[PET-MAD-S 1.6+D3(BJ) (machine-learned potential)] MoWS2Se2 (Cm, #8): cell volume V = 231.2 Å³, number of formula units Z = 2
[r²SCAN] SnCa2GeN4 (Pmn2_1, #31): cell volume V (16 atoms) = 242.9 Å³, volume per atom = 15.18 Å³
[LDA] HfTiNi6 (Cmmm): cell volume V (16 atoms) = 184.8 Å³, volume per atom = 11.55 Å³
[r²SCAN] V3MoS6Se2 (C2/m, #12): cell volume V (Z = 2) = 431.9 Å³
[GGA-PBEsol] K3SbTe3 (R3m): cell volume V (hexagonal axes, Z = 3) = 793.8 Å³, volume per atom = 37.80 Å³
[r²SCAN] CdMgLi (Cmcm, #63): cell volume V = 232.4 Å³, number of formula units Z = 4
[r2SCAN+rVV10] SnGeO4 (Cmmm, #65): cell volume V = 127.2 Å³, number of formula units Z = 2
[GGA-PBE] LiClO4 (F-43m, #216): cell volume V (24 atoms) = 399.1 Å³
[GGA-PBEsol] Sr5Se3STe (Cm): cell volume V = 607.6 Å³, number of formula units Z = 2
[r²SCAN] LuAlC (Cmcm): cell volume V = 183.9 Å³, number of atoms in the cell = 12
[r2SCAN+rVV10] FeBrF2 (P4/nmm): cell volume V = 153.7 Å³, number of formula units Z = 2, volume per atom = 19.21 Å³
[r²SCAN] Ga2SrP2 (R-3m, #166): cell volume V (hexagonal axes) = 335.8 Å³, number of formula units Z = 3, volume per atom = 22.39 Å³
[GGA-PBEsol] ZrSi4C2Ge3 (Imm2, #44): cell volume V = 334.8 Å³, number of formula units Z = 2
[r²SCAN] RuLiO3 (R3c, #161): cell volume V (hexagonal axes, 30 atoms) = 288.3 Å³
[LDA] SbAlO2S (P4mm, #99): cell volume V = 71.68 Å³, number of formula units Z = 1
[LAK] TaMoC2 (P4/mmm): cell volume V (4 atoms) = 43.95 Å³
[r²SCAN] Ta2CaF11 (Ibam, #72): cell volume V (Z = 4) = 794.6 Å³
[r²SCAN] SnAl3Ga2Ba5 (P-6m2, #187): cell volume V (Z = 1) = 347.7 Å³
[MACE-MPA-0 (machine-learned potential)] Zn3AgSbO6 (R-3c, #167): cell volume V (hexagonal axes, Z = 6) = 856.7 Å³
[r²SCAN] ScHf2N (C2221): cell volume V (Z = 4) = 281.1 Å³, volume per atom = 17.57 Å³
[LDA] AlInN2 (P3m1, #156): cell volume V = 50.67 Å³, number of atoms in the cell = 4
[r²SCAN] ZrCrN (P4/nmm): cell volume V = 72.88 Å³, number of atoms in the cell = 6, volume per atom = 12.15 Å³
[HSE] InCu16La7O32 (P2, #3): cell volume V (56 atoms) = 660.2 Å³, volume per atom = 11.79 Å³
[PET-OMAD-S (machine-learned potential)] Sc2Hg2Cu2TeS5 (P1, #1): cell volume V = 276.4 Å³, number of formula units Z = 1
[spline MEAM (force field)] Ta (Im-3m, #229): cell volume V (2 atoms) = 36.71 Å³
[PET-MAD-S 1.6 (machine-learned potential)] V2N (I4_1/amd, #141): cell volume V = 126.3 Å³, number of atoms in the cell = 12
[GGA-PBEsol] AlAgKF5 (Pmmm, #47): cell volume V = 120.2 Å³, number of atoms in the cell = 8
[r²SCAN] pyrite-type SiN2: cell volume V (Z = 4) = 87.48 Å³
[r2SCAN+rVV10] LiInTeS (Cc): cell volume V (Z = 4) = 434.6 Å³, volume per atom = 27.16 Å³
[MACE-MPA-0 (machine-learned potential)] PtPdGe2 (Pmc2_1, #26): cell volume V (8 atoms) = 133.1 Å³
[GFN1-xTB (tight binding)] Ti3ZrN4 (Pm-3m, #221): cell volume V = 75.27 Å³, number of atoms in the cell = 8, volume per atom = 9.409 Å³
[r²SCAN] PbSe (Pm-3m): cell volume V = 53.36 Å³, number of atoms in the cell = 2, volume per atom = 26.68 Å³